Computed values

YCuO3 (Pbcm)
functional: HSE06
unit-cell volume (20 atoms): 240.6 Å³
volume per atom: 12.03 Å³

TiTaRe$_{2}$ (P4mm)
functional: PBEsol
cell volume: 61.59 Å³
number of atoms in the cell: 4
volume per atom: 15.40 Å³

SnSiO$_{4}$ (Cmmm)
functional: rigid-ion Morse (force field)
unit cell volume: 121.0 Å³
number of formula units Z: 2

Fe$_{2}$Co$_{4}$GePb (P4/mmm)
functional: PET-OMat-S (machine-learned potential)
cell volume (Z = 1): 103.2 Å³

Cs$_{2}$PtC$_{2}$ (P$\bar{3}$m1)
functional: optB88-vdW
cell volume: 149.0 Å³
number of atoms in the cell: 5

BaHfTe$_{3}$ (Pnma)
functional: r2SCANh
unit cell volume: 681.4 Å³
number of formula units Z: 4

CdGeBr$_{6}$ (R$\bar{3}$)
functional: optB88-vdW
unit cell volume (hexagonal axes): 678.0 Å³
number of formula units Z: 3

SrScInO$_{4}$ (Cmc2$_{1}$)
functional: r²SCAN
cell volume V: 364.2 Å³
number of atoms in the cell: 28
volume per atom: 13.01 Å³

Y$_{2}$Ag$_{15}$Zn$_{2}$ (R$\bar{3}$m)
functional: r²SCAN
volume of the conventional unit cell (hexagonal axes): 1085 Å³
number of atoms in the cell: 57

V4O2NH (Pm)
functional: r²SCAN
cell volume: 73.76 Å³
number of formula units Z: 1

SnGe$_{3}$ (C2)
functional: r²SCAN
conventional cell volume: 616.9 Å³
number of atoms in the cell: 24

Li$_{4}$Ta$_{3}$NbO$_{12}$ (Im$\bar{3}$m)
functional: vdW-DF2
conventional cell volume: 515.2 Å³
number of formula units Z: 2

HfWO$_{4}$ (Pmmm)
functional: MACE-MPA-0 (machine-learned potential)
cell volume: 151.9 Å³
number of atoms in the cell: 12

HgThV$_{2}$O$_{8}$ (I$\bar{4}$m2)
functional: r²SCAN
volume of the unit cell: 341.5 Å³
number of formula units Z: 2

gamma-molybdenum monocarbide (P$\bar{6}$m2)
functional: r²SCAN
unit cell volume: 20.76 Å³
number of atoms in the cell: 2
volume per atom: 10.38 Å³

PbSnSeTe (R3m)
functional: PBE
volume of the conventional unit cell (hexagonal axes): 376.6 Å³
number of formula units Z: 3

CaAuO$_{2}$ (C2/m)
functional: MACE-MPA-0 (machine-learned potential)
unit cell volume: 232.6 Å³
number of formula units Z: 4

Ag$_{4}$CuAu$_{3}$Sb$_{4}$ (I$\bar{4}$2m)
functional: r²SCAN
unit cell volume (Z = 2): 499.3 Å³
volume per atom: 20.80 Å³

Ba$_{2}$TaGeO$_{6}$ (P4/mmm)
functional: MS-PBEl
unit-cell volume: 139.6 Å³
number of formula units Z: 1

Hf2FeAl (P4/mmm)
functional: PET-OMat-S (machine-learned potential)
conventional cell volume: 69.34 Å³
number of formula units Z: 1
volume per atom: 17.33 Å³

trinickel boride (Ni$_{3}$B) (R$\bar{3}$c)
functional: rMS-RPBEl
unit cell volume (hexagonal axes): 237.3 Å³
number of atoms in the cell: 24

LaCo2 (R3m)
functional: r²SCAN
unit cell volume (hexagonal axes, Z = 6): 301.5 Å³
volume per atom: 16.75 Å³

Nb$_{2}$SnO$_{6}$ (P$\bar{3}$m1)
functional: PBEsol
volume of the unit cell: 101.4 Å³
number of atoms in the cell: 9
volume per atom: 11.27 Å³

PdHg$_{2}$ (P4/mmm)
functional: PBEsol
volume of the unit cell: 65.31 Å³
number of atoms in the cell: 3
volume per atom: 21.77 Å³

PdCuAu2 (P4/mmm)
functional: r²SCAN
cell volume: 61.36 Å³
number of atoms in the cell: 4

TaCo$_{4}$Al$_{5}$ (P4/mmm)
functional: PET-OMat-S (machine-learned potential)
cell volume V: 126.1 Å³
number of formula units Z: 1

MgZn$_{3}$O$_{4}$ (C2/m)
functional: rigid-ion Morse (force field)
unit cell volume: 146.7 Å³
number of formula units Z: 2
volume per atom: 9.169 Å³

Zr$_{4}$IrGa (I422)
functional: MS-PBEl
unit cell volume (12 atoms): 239.6 Å³

SrCa$_{2}$LaIr (P4/mmm)
functional: vdW-DF
cell volume V (5 atoms): 187.1 Å³

ScAl$_{2}$Ga$_{2}$N$_{5}$ (Imm2)
functional: PBEsol
unit cell volume: 230.9 Å³
number of atoms in the cell: 20

Ti2MnNi2CoAl2 (P-4m2)
functional: HISS
volume of the conventional unit cell (8 atoms): 97.06 Å³
volume per atom: 12.13 Å³

Ti$_{2}$MoCu (Fm$\bar{3}$m)
functional: r²SCAN
unit cell volume (Z = 4): 238.9 Å³